When orthorhombic Bi2O4Pb [#36] is calculated with GGA-PBE, the cell volume per atom is 20.8 Å3/atom.